First-principles data

DFT-r2SCAN gives Au2Ga2Sn (P63/mmc) (remark: metallic, and in good metals electrons carry most of the heat) a bulk/shear modulus ratio of 3.36, a speed of longitudinal sound waves of 3.40 km s⁻¹, a transverse elastic wave velocity vt of 1.57 km s⁻¹, an average sound velocity of 1.77 km s⁻¹, a ΘD of 192 K and a minimum lattice thermal conductivity of 0.49 W/(m·K).

DFT-r2SCAN gives TiVGe (I4/mmm) (+1% uniaxial strain along [100], other dimensions held) a mean nearest-neighbour distance of 2.590 angstrom, a shortest Ge–neighbor distance in the first coordination shell of 2.603 angstrom and a distance from Ge to its farthest first-shell neighbor of 2.641 angstrom.